BiGaO3 (Pc)
functional: DD-r²SCANH with spin-orbit coupling
DD-r2SCANH minimum direct gap minus fundamental gap: 0.59 eV

Pb3O(BO3)F (Pbcm)
functional: DD-r²SCANH with spin-orbit coupling
DD-r2SCANH minimum direct gap minus fundamental gap: 0.00 eV

HgXe3 (P63/mmc)
functional: DD-r²SCANH with spin-orbit coupling
DD-r2SCANH minimum direct gap minus fundamental gap: 0.06 eV

Li5AsO5 (C2/m)
functional: DD-r²SCANH with spin-orbit coupling
DD-r2SCANH minimum direct gap minus fundamental gap: 0.32 eV

Ge3SeS2 (Pnma)
functional: DD-r²SCANH with spin-orbit coupling
DD-r2SCANH minimum direct gap minus fundamental gap: 0.00 eV

Sr4As2O (I4/mmm)
functional: DD-r²SCANH with spin-orbit coupling
DD-r2SCANH minimum direct gap minus fundamental gap: 0.06 eV

KAgF2 (I4_1/amd)
functional: DD-r²SCANH with spin-orbit coupling
DD-r2SCANH minimum direct gap minus fundamental gap: 0.52 eV

BiPO4 (bismuth orthophosphate) (P2_1/m)
functional: DD-r²SCANH with spin-orbit coupling
DD-r2SCANH minimum direct gap minus fundamental gap: 0.13 eV

ilmenite-type silver metaantimonate
functional: DD-r²SCANH with spin-orbit coupling
DD-r2SCANH minimum direct gap minus fundamental gap: 0.02 eV

CsBiF6 (R-3)
functional: DD-r²SCANH with spin-orbit coupling
DD-r2SCANH minimum direct gap minus fundamental gap: 0.34 eV

Cd2ZnTeO6 (R3)
functional: DD-r²SCANH with spin-orbit coupling
DD-r2SCANH minimum direct gap minus fundamental gap: 0.03 eV

Ca3SiH2 (Pnma)
functional: DD-r²SCANH
DD-r2SCANH minimum direct gap minus fundamental gap: 0.00 eV

Li3BeO(PO4) (Pna21)
functional: DD-r²SCANH
DD-r2SCANH minimum direct gap minus fundamental gap: 0.16 eV

ZnAlPS (R3m)
functional: DD-r²SCANH with spin-orbit coupling
DD-r2SCANH minimum direct gap minus fundamental gap: 0.02 eV

sulvanite-type copper tantalum selenide
functional: DD-r²SCANH with spin-orbit coupling
DD-r2SCANH minimum direct gap minus fundamental gap: 0.54 eV

Pb5O4S (P4/nmm)
functional: DD-r²SCANH with spin-orbit coupling
DD-r2SCANH minimum direct gap minus fundamental gap: 0.00 eV

ScOI (scandium oxyiodide) (Pmmn)
functional: DD-r²SCANH with spin-orbit coupling
DD-r2SCANH minimum direct gap minus fundamental gap: 0.03 eV

perovskite KMgF3 (Pm-3m)
functional: DD-r²SCANH
DD-r2SCANH minimum direct gap minus fundamental gap: 0.28 eV

SrTaO2N (Pmc21)
functional: DD-r²SCANH with spin-orbit coupling
DD-r2SCANH minimum direct gap minus fundamental gap: 0.04 eV

LiAl7Si2N10 (Pca2_1)
functional: DD-r²SCANH
DD-r2SCANH minimum direct gap minus fundamental gap: 0.54 eV

Rb2NiCl6 (Fm-3m)
functional: DD-r²SCANH with spin-orbit coupling
DD-r2SCANH minimum direct gap minus fundamental gap: 0.05 eV

CsH2PO4 (caesium dihydrogen phosphate) (P2_1)
functional: DD-r²SCANH with spin-orbit coupling
DD-r2SCANH minimum direct gap minus fundamental gap: 0.09 eV

malayaite (CaSnSiO5)
functional: DD-r²SCANH with spin-orbit coupling
DD-r2SCANH minimum direct gap minus fundamental gap: 0.13 eV

anti-La2O3-type trimagnesium dinitride
functional: DD-r²SCANH
DD-r2SCANH minimum direct gap minus fundamental gap: 0.00 eV